AgCuHgPbTe4 in I-4 by HSEsol → unit cell volume 505.3 Å³, number of formula units Z 2
BrN2ScV2 in P-6m2, #187 by SCAN → unit cell volume (6 atoms) 77.81 Å³, volume per atom 12.97 Å³
NbS4Ti in P21/c, #14 by PET-OMat-S (machine-learned potential) → unit cell volume 235.9 Å³, number of atoms in the cell 12
corundum-type O3Ti2 in R-3c, #167 by PBEsol → unit cell volume (hexagonal axes) 305.8 Å³, number of formula units Z 6, volume per atom 10.19 Å³
Cl8Hg2K2Pd in C2/m, #12 by WC (remark: doubtful: it relaxed to a cell whose proportions differ from the given one's by over 8%) → unit cell volume (26 atoms) 628.5 Å³
AuCuGaInSeTe3 in P1, #1 by r²SCAN → unit cell volume 230.7 Å³, number of atoms in the cell 8
Ba(OH)2 in P21 by r²SCAN+rVV10 → unit cell volume (10 atoms) 120.2 Å³, volume per atom 12.02 Å³
Ba4BrSbTe2 in I4/mmm, #139 by WC → unit cell volume (16 atoms) 660.8 Å³
As4NbV in Cm, #8 by PBE → unit cell volume 208.4 Å³, number of formula units Z 2
CTl2Y2 in P-3m1, #164 by r²SCAN+rVV10 → unit cell volume 116.0 Å³, number of atoms in the cell 5
CdHgO2 in P4/mmm, #123 by optB88-vdW → unit cell volume 56.81 Å³, number of formula units Z 1
HfSe6TaZr in Cm, #8 by PBE+D3(BJ) → unit cell volume (18 atoms) 412.9 Å³
O4TiW in I41md, #109 by PBEsol → unit cell volume (Z = 4) 258.7 Å³
β-O5V2 by optB88-vdW → unit cell volume (14 atoms) 161.6 Å³
InLuMgSc in F-43m, #216 by PBEsol → unit cell volume (16 atoms) 364.8 Å³
AuGaSrZn2 in Imm2, #44 by r²SCAN → unit cell volume 208.0 Å³, number of formula units Z 2
Janus SSeSn in P3m1, #156 by LDA → unit cell volume (Z = 1) 69.69 Å³
Be3Se3TeZn in Pm, #6 by PBEsol → unit cell volume 155.9 Å³, number of formula units Z 1, volume per atom 19.49 Å³
MoNOF7 in Cm by r²SCAN+rVV10 → unit cell volume 289.2 Å³, number of atoms in the cell 20
MoTi3V2 in Cmmm, #65 by HSE06 (remark: not the ground state; doubtful) → unit cell volume 184.1 Å³, number of atoms in the cell 12
orthorhombic Cd2O4Sn by r²SCAN → unit cell volume 177.7 Å³, number of atoms in the cell 14
CoSO4 in Cmcm by PBE → unit cell volume 279.3 Å³, number of formula units Z 4, volume per atom 11.64 Å³
AsHg2I in R3m, #160 by PBE → unit cell volume (hexagonal axes) 440.4 Å³, number of formula units Z 3
hcp Ho by r²SCAN → unit cell volume 63.28 Å³, number of atoms in the cell 2
ordered CdSe0.5Te0.5 in P-3m1, #164 by PET-MAD-S 1.6 (machine-learned potential) → unit cell volume 305.8 Å³, number of atoms in the cell 12
CuGaSnS4 in I-4 by HSE06 → unit cell volume (14 atoms) 312.5 Å³
CGe in P3m1, #156 by rev-vdW-DF2 → unit cell volume 77.02 Å³, number of atoms in the cell 6, volume per atom 12.84 Å³
PtNiAl2 in P21 by MACE-MPA-0 (machine-learned potential) → unit cell volume (8 atoms) 109.1 Å³
CuOSY in P4/nmm, #129 by r²SCAN → unit cell volume (8 atoms) 121.1 Å³
PbWS2Te2 in P3m1 by rev-vdW-DF2 → unit cell volume (6 atoms) 144.6 Å³
Bi2PSn4 in R-3m, #166 by r²SCAN → unit cell volume (hexagonal axes, 21 atoms) 604.7 Å³
HgO2Sr in R-3m, #166 by PBEsol → unit cell volume (hexagonal axes) 238.4 Å³, number of atoms in the cell 12